monoclinic Al$_{2}$Se$_{3}$ (space group Cc), As$_{\mathrm{Se}}$, on the 4a site, fractional coordinates 0.36, 0.41, 0.12 / HSE06 (remark: further charges may be stable) / transition level above valence band (0/-1) 0.74 eV / transition level below conduction band (0/-1) 2.15 eV
hexagonal Sc$_{3}$Ru$_{3}$SiP$_{2}$ (space group P$\bar{6}$2m) / r²SCAN / bulk modulus 182 GPa
tetragonal ZnMn$_{2}$F$_{6}$(001) slab (space group P4$_{2}$/mnm), top layer ZnF$_{2}$, then MnF$_{2}$, from the bulk band edges / r²SCAN+U / surface ionization energy 6.07 eV
rutile GeO$_{2}$ (space group P4$_{2}$/mnm) / r²SCAN shifted to the HSE06 gap / refractive index at 589 nm (across c) 1.91 / refractive index at 589 nm (along c) 1.99 [measured: refractive index 1.99 (tetragonal, in the basal plane), refractive index 2.05 (tetragonal, argutite, at 589 nm, along c)]
tetragonal MoNi$_{9}$In$_{2}$ (space group P4/mmm) / r²SCAN / reflectance (450 nm) 62 % / reflectance (550 nm) 64 % / reflectance (633 nm) 63 % / reflectance (650 nm) 64 %
orthorhombic AgAuZn (space group Imm2) / r²SCAN / reflectance (450 nm) 62 % / reflectance (550 nm) 79 % / reflectance (633 nm) 88 % / reflectance (650 nm) 89 %
orthorhombic TiNiSi (space group Pnma) / r²SCAN + SOC (remark: The undoped crystal's own electrons and holes change the coefficient by 10 μV/K or more up to 10²¹ per cm³ at 300 K, up to 10²¹ at 600 K and up to 10²¹ at 900 K, and the second set's often at heavier doping and lower temperature too. Those values, of which some even have their sign reversed, hang on the overlap, and on giving electrons and holes the same relaxation time. HSE06 gives these bands no gap) / undoped Seebeck coefficient with scattering by density of states (300 K) -29 μV/K / undoped Seebeck coefficient with scattering by density of states (600 K) -30 μV/K / undoped Seebeck coefficient with scattering by density of states (900 K) -26 μV/K
trigonal K$_{2}$MgRuH$_{6}$ (space group P$\bar{3}$m1) / r²SCAN / mean phonon frequency (K) 108 cm-1 / mean phonon frequency (Mg) 272 cm-1 / mean phonon frequency (Ru) 173 cm-1 / mean phonon frequency (H) 1014 cm-1
tetragonal Ba$_{2}$Pt$_{3}$CuSb$_{4}$ (space group P$\bar{4}$m2) / r²SCAN / states at the Fermi level 0.48 per eV per atom
orthorhombic Co$_{2}$Ni (space group Immm) / r²SCAN / mean Bader basin volume (Co) 10.6 Å³ / mean Bader basin volume (Ni) 10.8 Å³
hexagonal erbium(III) hydride / r²SCAN / nearest neighbours (Er–H) 2.10 Å / nearest neighbours (H–H) 2.10 Å
tetragonal LaRuGeN (space group P4/nmm) / r²SCAN / formation energy -0.90 eV/atom
trigonal LaYAu$_{2}$Si$_{2}$ (space group P$\bar{3}$m1) / r²SCAN / mean Bader charge (La) 1.63 e / mean Bader charge (Y) 1.84 e / mean Bader charge (Au) -1.43 e / mean Bader charge (Si) -0.30 e
Ag(111)/β-YF3-structured YF$_{3}$(001) stack / r²SCAN+rVV10 (remark: this method failed a lab check: a work of adhesion's change between two substrates) / work of separation 0.52 J/m² / work of adhesion (at most twice the metal's surface energy) 0.52 J/m² / contact angle 125 degrees
orthorhombic FeSeS (space group Pmn2$_{1}$) / r²SCAN / rms displacement at 298 K (Fe, a) 0.055 Å / rms displacement at 298 K (Fe, b) 0.052 Å / rms displacement at 298 K (Fe, c) 0.053 Å / rms displacement at 298 K (Se, a) 0.057 Å / rms displacement at 298 K (Se, b) 0.055 Å / rms displacement at 298 K (Se, c) 0.057 Å
TaSi$_{2}$ on SiGe(100) / r²SCAN with HSE06 band edges / electron barrier 0.72 eV / hole barrier 0.31 eV
triclinic KBaPb$_{2}$Hf$_{2}$TiTaS$_{12}$ (space group P$\bar{1}$) / r²SCAN / shear modulus 25 GPa / Young's modulus 62 GPa
cubic SrPtGe (space group P2$_{1}$3) / PBEsol / formation energy -0.89 eV/atom
monoclinic Cs$_{2}$Ho$_{2}$NpSe$_{6}$ (space group C2/m) / r²SCAN+rVV10 / net moment without 4f moments 0.00 μB per formula unit
ThCu2Si2 (space group I4/mmm) / r²SCAN / formation energy -0.60 eV/atom
chalcopyrite CdGeP$_{2}$ (space group I$\bar{4}$2d) / rev-vdW-DF2 / lowest optical phonon at the zone centre (negative if imaginary) 53.68 cm⁻¹
Ba7Sn3O2 (space group Cmmm) / r²SCAN / hydrostatic bulk modulus 34.4 GPa
Co2Sn3 (space group R-3c) / r²SCAN / calculated band gap 0.00 eV
YOF (space group P21/c), O on F's site / HSE06 / transition level above valence band (0/-1) 1.41 eV / transition level below conduction band (0/-1) 5.25 eV
triclinic Ba$_{2}$NiTe$_{4}$O$_{10}$Cl$_{2}$ (space group P$\bar{1}$) / r²SCAN / largest spin moment on one atom 1.646 μB
trigonal In$_{2}$Ga$_{2}$PSb$_{3}$ (space group P3m1), uniaxially strained by +0.8% along [0001] / PBEsol / lowest optical phonon at the zone centre (negative if imaginary) 26.91 cm⁻¹
cobalt bloom (Co$_{3}$(AsO$_{4}$)$_{2}$·8H$_{2}$O) / r²SCAN+U+rVV10 / formation energy -1.22 eV/atom
tetragonal B$_{2}$CS (space group I$\bar{4}$2d) / r²SCAN / refractive indices for light polarised (across c) 2.765 / refractive indices for light polarised (along c) 2.647
rhombohedral KTi2V3O12 (space group R-3c, rhombohedral) / r²SCAN / electron mass (in the ab plane) 1.7 m_e / electron mass (along c) 1.3 m_e
Ba2MgTe2F2 (space group P-4m2) / r²SCAN (remark: without LO-TO splitting) / highest zone-center phonon 307 cm-1
monoclinic ScIn$_{5}$S$_{4}$ (space group P2/m) / r²SCAN+rVV10 / formation energy -0.85 eV/atom
hexagonal MgSnS$_{2}$ (space group P6$_{3}$mc) / HSE06 / calculated band gap 1.67 eV